## Cu₂CaSrF₈ (space group I4̄)
r2SCAN shifted to the HSE06 gap results
zero-frequency electronic refractive index: 1.47
high-frequency relative permittivity: 2.17
real part of the complex refractive index at 589 nm: 1.48
long-wavelength Δn: 0.042
optical birefringence at 589 nm: 0.045
Abbe number: 80

## MnTlCsCl₄ (space group P2₁/m)
r2SCAN+U+rVV10 shifted to the HSE06 gap results
zero-frequency electronic refractive index: 1.80
high-frequency relative permittivity: 3.26
real part of the complex refractive index at 589 nm: 1.84
long-wavelength Δn: 0.045
optical birefringence at 589 nm: 0.050
Abbe number: 30

## IrLaSe₃ (space group Pnma)
r2SCAN shifted to the HSE06 gap results
zero-frequency electronic refractive index: 3.61
high-frequency relative permittivity: 13.0
real part of the complex refractive index at 589 nm: 4.09
long-wavelength Δn: 0.468
optical birefringence at 589 nm: 0.827
direct-transition absorption onset at α = 1 × 10⁴ cm⁻¹: 1.47 eV

## RuLi₃Cl₈ (space group C222)
r2SCAN shifted to the HSE06 gap results
zero-frequency electronic refractive index: 2.42
high-frequency relative permittivity: 5.88
real part of the complex refractive index at 589 nm: 1.92
long-wavelength Δn: 0.491
optical birefringence at 589 nm: 1.343
direct-transition absorption onset at α = 1 × 10⁴ cm⁻¹: 0.92 eV

## OsFr₃H₇ (space group Fmm2)
r2SCAN shifted to the HSE06 gap results
zero-frequency electronic refractive index: 1.94
high-frequency relative permittivity: 3.76
real part of the complex refractive index at 589 nm: 2.00
long-wavelength Δn: 0.035
optical birefringence at 589 nm: 0.050
Abbe number: 20

## BiTlOSe (space group P4/nmm)
r2SCAN+rVV10 shifted to the HSE06 gap results
zero-frequency electronic refractive index: 3.46
high-frequency relative permittivity: 11.9
real part of the complex refractive index at 589 nm: 4.75
long-wavelength Δn: 0.302
optical birefringence at 589 nm: 1.223
direct-transition absorption onset at α = 1 × 10⁴ cm⁻¹: 1.33 eV

## BaLiCl₃ (space group Pm3̄m)
r2SCAN shifted to the HSE06 gap results
zero-frequency electronic refractive index: 1.79
high-frequency relative permittivity: 3.22
real part of the complex refractive index at 589 nm: 1.82
Abbe number: 44
direct-transition absorption onset at α = 1 × 10⁴ cm⁻¹: 6.48 eV
calculated absorption onset relative to the band gap: 0.92 eV

## chalcopyrite SnZnAs₂ (space group I4̄2d)
r2SCAN+rVV10 shifted to the HSE06 gap results
zero-frequency electronic refractive index: 3.52
high-frequency relative permittivity: 12.4
real part of the complex refractive index at 589 nm: 4.35
long-wavelength Δn: 0.028
optical birefringence at 589 nm: 0.028
direct-transition absorption onset at α = 1 × 10⁴ cm⁻¹: 0.82 eV
experimental value: electronic permittivity = 13 (in the basal plane)

## La₂CaH₈ (space group Immm)
r2SCAN shifted to the HSE06 gap results
zero-frequency electronic refractive index: 2.40
high-frequency relative permittivity: 5.78
real part of the complex refractive index at 589 nm: 2.61
long-wavelength Δn: 0.115
optical birefringence at 589 nm: 0.184
direct-transition absorption onset at α = 1 × 10⁴ cm⁻¹: 2.84 eV

## Cs₆HBr₅ (space group C2/m)
r2SCAN+rVV10 shifted to the HSE06 gap results
zero-frequency electronic refractive index: 1.63
high-frequency relative permittivity: 2.66
real part of the complex refractive index at 589 nm: 1.66
long-wavelength Δn: 0.000
optical birefringence at 589 nm: 0.001
Abbe number: 31

## KPuO₅P (space group C2/c)
r2SCAN shifted to the HSE06 gap results
zero-frequency electronic refractive index: 1.81
high-frequency relative permittivity: 3.29
real part of the complex refractive index at 589 nm: 1.88
long-wavelength Δn: 0.341
optical birefringence at 589 nm: 0.459
direct-transition absorption onset at α = 1 × 10⁴ cm⁻¹: 3.09 eV

## NpP₂S₆ (space group P4₂/m)
r2SCAN+rVV10 shifted to the HSE06 gap results
zero-frequency electronic refractive index: 2.41
high-frequency relative permittivity: 5.82
real part of the complex refractive index at 589 nm: 2.71
long-wavelength Δn: 0.230
optical birefringence at 589 nm: 0.348
direct-transition absorption onset at α = 1 × 10⁴ cm⁻¹: 1.97 eV

## CsBe2P3O10 (space group C2/c)
r2SCAN shifted to the HSE06 gap results
zero-frequency electronic refractive index: 1.54
high-frequency relative permittivity: 2.37
real part of the complex refractive index at 589 nm: 1.55
long-wavelength Δn: 0.005
optical birefringence at 589 nm: 0.005
Abbe number: 89

## MgSbS₂Cl (space group C2/m)
r2SCAN+rVV10 shifted to the HSE06 gap results
zero-frequency electronic refractive index: 2.55
high-frequency relative permittivity: 6.51
real part of the complex refractive index at 589 nm: 2.74
long-wavelength Δn: 0.341
optical birefringence at 589 nm: 0.458
Abbe number: 10

## Li4PuO4 (space group C2/m)
r2SCAN shifted to the HSE06 gap results
zero-frequency electronic refractive index: 1.81
high-frequency relative permittivity: 3.26
real part of the complex refractive index at 589 nm: 1.84
long-wavelength Δn: 0.122
optical birefringence at 589 nm: 0.138
Abbe number: 34

## HfCs₂F₆ (space group P3̄m1)
r2SCAN shifted to the HSE06 gap results
zero-frequency electronic refractive index: 1.51
high-frequency relative permittivity: 2.28
real part of the complex refractive index at 589 nm: 1.52
long-wavelength Δn: 0.016
optical birefringence at 589 nm: 0.017
Abbe number: 89

## PbTiO3-type VZnBi₂O₆
r2SCAN+U shifted to the HSE06 gap results
zero-frequency electronic refractive index: 2.32
high-frequency relative permittivity: 5.36
real part of the complex refractive index at 589 nm: 2.41
long-wavelength Δn: 0.074
optical birefringence at 589 nm: 0.096
direct-transition absorption onset at α = 1 × 10⁴ cm⁻¹: 3.34 eV

## Na4AlCr3O8 (space group R-3m)
r2SCAN+U shifted to the HSE06 gap results
zero-frequency electronic refractive index: 1.87
high-frequency relative permittivity: 3.49
real part of the complex refractive index at 589 nm: 1.90
long-wavelength Δn: 0.123
optical birefringence at 589 nm: 0.135
Abbe number: 38

## Ba5Bi4 (space group Cmce)
r2SCAN shifted to the HSE06 gap with spin–orbit coupling results
zero-frequency electronic refractive index: 3.65
high-frequency relative permittivity: 13.3
real part of the complex refractive index at 589 nm: 3.27
long-wavelength Δn: 0.061
optical birefringence at 589 nm: 0.267
direct-transition absorption onset at α = 1 × 10⁴ cm⁻¹: 0.58 eV

## ZnFeGeO4 (space group P4122)
r2SCAN+U shifted to the HSE06 gap results
zero-frequency electronic refractive index: 2.00
high-frequency relative permittivity: 4.01
real part of the complex refractive index at 589 nm: 2.06
long-wavelength Δn: 0.000
optical birefringence at 589 nm: 0.001
direct-transition absorption onset at α = 1 × 10⁴ cm⁻¹: 3.20 eV

## CuNa₂CsBr₄ (space group Cmcm)
r2SCAN+rVV10 shifted to the HSE06 gap results
zero-frequency electronic refractive index: 1.75
high-frequency relative permittivity: 3.05
real part of the complex refractive index at 589 nm: 1.78
long-wavelength Δn: 0.019
optical birefringence at 589 nm: 0.024
Abbe number: 33

## Ba2MoO5 (space group I4mm)
r2SCAN shifted to the HSE06 gap results
zero-frequency electronic refractive index: 1.94
high-frequency relative permittivity: 3.77
real part of the complex refractive index at 589 nm: 1.99
long-wavelength Δn: 0.068
optical birefringence at 589 nm: 0.083
Abbe number: 29

## FrAg2CuSe2 (space group C2/m)
r2SCAN+rVV10 shifted to the HSE06 gap results
zero-frequency electronic refractive index: 2.25
high-frequency relative permittivity: 5.04
real part of the complex refractive index at 589 nm: 2.42
long-wavelength Δn: 0.116
optical birefringence at 589 nm: 0.221
Abbe number: 7.8

## NbLi₂CsS₄ (space group I4̄2m)
r2SCAN+rVV10 shifted to the HSE06 gap results
zero-frequency electronic refractive index: 2.20
high-frequency relative permittivity: 4.83
real part of the complex refractive index at 589 nm: 2.35
long-wavelength Δn: 0.047
optical birefringence at 589 nm: 0.064
Abbe number: 9.7

## Zr₃Br₄Cl₂ (space group P3m1)
r2SCAN+rVV10 shifted to the HSE06 gap results
zero-frequency electronic refractive index: 2.92
high-frequency relative permittivity: 8.53
real part of the complex refractive index at 589 nm: 4.47
long-wavelength Δn: 0.958
optical birefringence at 589 nm: 2.673
direct-transition absorption onset at α = 1 × 10⁴ cm⁻¹: 1.81 eV

## TiCs₂I₄ (space group Fmmm)
r2SCAN+U+rVV10 shifted to the HSE06 gap results
zero-frequency electronic refractive index: 1.89
high-frequency relative permittivity: 3.57
real part of the complex refractive index at 589 nm: 1.95
long-wavelength Δn: 0.003
optical birefringence at 589 nm: 0.004
direct-transition absorption onset at α = 1 × 10⁴ cm⁻¹: 3.60 eV

## TbTlTe₂ (space group R3̄m)
r2SCAN+rVV10 shifted to the HSE06 gap results
zero-frequency electronic refractive index: 2.98
high-frequency relative permittivity: 8.89
real part of the complex refractive index at 589 nm: 3.44
long-wavelength Δn: 0.065
optical birefringence at 589 nm: 0.062
direct-transition absorption onset at α = 1 × 10⁴ cm⁻¹: 2.41 eV

## Mn₆Li₅O₁₂ (space group P1)
r2SCAN+U shifted to the HSE06 gap results
zero-frequency electronic refractive index: 2.11
high-frequency relative permittivity: 4.45
real part of the complex refractive index at 589 nm: 2.19
long-wavelength Δn: 0.382
optical birefringence at 589 nm: 0.439
Abbe number: 16

## Ca2AgSbO6 (space group P21/m)
r2SCAN shifted to the HSE06 gap results
zero-frequency electronic refractive index: 2.40
high-frequency relative permittivity: 5.78
real part of the complex refractive index at 589 nm: 3.04
long-wavelength Δn: 0.767
optical birefringence at 589 nm: 1.848
direct-transition absorption onset at α = 1 × 10⁴ cm⁻¹: 1.78 eV

## C₆H₆N₂O₂S (space group P2₁/c)
r2SCAN+rVV10 shifted to the HSE06 gap results
zero-frequency electronic refractive index: 1.79
high-frequency relative permittivity: 3.20
real part of the complex refractive index at 589 nm: 1.84
long-wavelength Δn: 0.187
optical birefringence at 589 nm: 0.203
Abbe number: 23

## In₉RbCs₂ (space group I4̄m2)
r2SCAN shifted to the HSE06 gap results
zero-frequency electronic refractive index: 5.87
high-frequency relative permittivity: 34.4
real part of the complex refractive index at 589 nm: 3.86
long-wavelength Δn: 1.322
optical birefringence at 589 nm: 0.829
direct-transition absorption onset at α = 1 × 10⁴ cm⁻¹: 0.41 eV

## HgIn2Se4 (space group I-4)
r2SCAN+rVV10 shifted to the HSE06 gap results
zero-frequency electronic refractive index: 2.74
high-frequency relative permittivity: 7.52
real part of the complex refractive index at 589 nm: 3.03
long-wavelength Δn: 0.026
optical birefringence at 589 nm: 0.050
direct-transition absorption onset at α = 1 × 10⁴ cm⁻¹: 1.49 eV